First-principles data

Q: What does r²SCAN give for CaNi2Si [R-3m, rhombohedral]?
A: The volume of the conventional unit cell (hexagonal axes) is 201.8 Å³, the number of atoms in the cell is 12 and the volume per atom is 16.82 Å³.

Q: What does PBEsol give for CdMgS4Zn2 [P3m1, trigonal]?
A: The cell volume is 170.8 Å³ and the number of atoms in the cell is 8.